First-principles data

- BAlP2 [R3m]: revTPSS unit-cell volume (hexagonal axes) 192.0 Å³, number of formula units Z 3, volume per atom 16.00 Å³
- TlFe2Se2 [Cmcm]: r2SCAN unit-cell volume (20 atoms) 436.2 Å³
- TaVN [P4/nmm]: MACE-MPA-0 (machine-learned potential) unit-cell volume 70.21 Å³, number of atoms in the cell 6
- Li₇VO₄F₄ [F-43m]: r2SCAN unit-cell volume (Z = 4) 653.4 Å³
- ZrTi₄N₄ [I4/m]: r2SCAN unit-cell volume 199.1 Å³, number of formula units Z 2, volume per atom 11.06 Å³
- Y₅Sn₃ [P6₃/mcm]: revPBE unit-cell volume 468.3 Å³, number of atoms in the cell 16
- HfMo2O8 [R-3]: r2SCAN unit-cell volume (hexagonal axes, 198 atoms) 3776 Å³
- Pt₅Cu [P-62m]: HSE06 unit-cell volume (Z = 1) 88.64 Å³
- MgCd3Sn2O8 [Pm]: r2SCAN+D3(BJ)-ATM unit-cell volume 169.7 Å³, number of formula units Z 1, volume per atom 12.12 Å³
- Sc₂TiN₂ [Immm]: PBEsol unit-cell volume 126.6 Å³, number of atoms in the cell 10, volume per atom 12.66 Å³
- zincblende GaAs: PBE unit-cell volume 189.4 Å³, number of formula units Z 4
- In₃Ga₂ [C2/m]: PBE unit-cell volume 238.7 Å³, number of formula units Z 2
- HfB2O5 [P4/nbm]: r2SCAN unit-cell volume (16 atoms) 159.5 Å³, volume per atom 9.970 Å³
- BaLaBiCl₈ [C2]: PBEsol unit-cell volume (22 atoms) 565.3 Å³
- Ru₄Ge₃Sn [R3]: PET-MAD-S 1.6+D3(BJ) (machine-learned potential) unit-cell volume (hexagonal axes) 357.7 Å³, number of formula units Z 3
- BeZn2SeTe2 [P3m1]: r2SCAN unit-cell volume 147.6 Å³, number of formula units Z 1